Calculated properties

Compound, Symmetry, Method, Remark, Magnetic moment [μB per formula unit]
LiIrF6, "R-3, #148", r2SCAN, -, 0.00
TiCo5, Cmmm, PBEsol, -, 5.31
NaOs2Br8, "P-1, #2", r2SCAN+rVV10, -, 0.00
LiCu6Zn3, "P2_1/m, #11", r2SCAN, -, 0.00
V3Te2Se, P-6m2, PBEsol, another spin order may be lower, 5.29
BaLaCo2O5, "Pmma, #51", r2SCAN+U, -, 0.00
Mg2ZnO3, "Immm, #71", r2SCAN, -, 0.00
LiNdTi2O6, "Pbcm, #57", r2SCAN, 4f moments left out, 0.00
Cs3CuPdS4, "Cmc2_1, #36", r2SCANh, -, 0.00
AgCoS2, "R-3m, #166", PBEsol, -, 0.00
Ti2SiN4, "Pmma, #51", r2SCAN, -, 0.00
BiSc6Se5, "C2/m, #12", r2SCAN, -, 0.00
CaPd6Sn4, "P-6m2, #187", r2SCAN+rVV10, -, 0.00
NaAlSi6O(CN2)4N6, "P2_1, #4", r2SCAN, -, 0.00
c-hafnium(IV) oxide, -, r2SCAN, -, 0.00
KLi5Nb6O12, P31m, r2SCAN, -, 0.00